1. MgScAlO4 (R3m, rhombohedral): MACE-MPA-0 (machine-learned potential) volume of the unit cell (hexagonal axes) 232.6 Å³, number of atoms in the cell 21, volume per atom 11.07 Å³
2. MoReS2Se2 (P-6m2, hexagonal): PBE+D3(BJ)+SOC unit cell volume 108.0 Å³, number of atoms in the cell 6, volume per atom 18.00 Å³
3. Cu2Al3 (P-3m1, trigonal): PET-OMat-S (machine-learned potential) cell volume V (5 atoms) 74.38 Å³
4. K2Ca2IBr5 (P1, triclinic): GGA-PBEsol unit cell volume (10 atoms) 365.5 Å³
5. C10H21NO3 (P21): r²SCAN+rVV10 unit cell volume 520.1 Å³, number of atoms in the cell 70
6. Sr2CuPoO6 (I4/m): r²SCAN conventional cell volume (20 atoms) 264.8 Å³, volume per atom 13.24 Å³
7. NbAsSe5 (P21/m, monoclinic): r²SCAN+rVV10 conventional cell volume 320.5 Å³, number of atoms in the cell 14
8. Be2SbN3 (Cmc21, orthorhombic): DFT-LDA volume of the conventional unit cell (24 atoms) 224.8 Å³
9. HfSiC2 (P3m1, trigonal): r²SCAN unit cell volume 209.4 Å³, number of atoms in the cell 16
10. Ba2CoNi4Ge4 (C2/m, monoclinic): r²SCAN conventional cell volume (22 atoms) 425.7 Å³
11. Ba2Ag6In (P-3m1, trigonal): WC unit-cell volume (Z = 1) 215.4 Å³
12. MgZn3Te4 (Amm2, orthorhombic): AM05+U cell volume 466.4 Å³, number of atoms in the cell 16, volume per atom 29.15 Å³